When Sc6BiSb2Se3 (C2/m) is calculated with r2SCAN, the atomic volume is 23 Å3/atom.

When Fr2MoAgBr6 (Fm-3m) is calculated with r²SCANh, the atomic volume is 33 Å3/atom.

We ran PET-OMat-S (machine-learned potential) on MgTi2O4 (Fd-3m) (-2.4% biaxial strain in the (111) plane) and found that its atomic volume is 11 Å3/atom.

We ran r2SCAN on Ba2Sc2O5 (Pbam) (P = 8 GPa) and found that its atomic volume is 15 Å3/atom.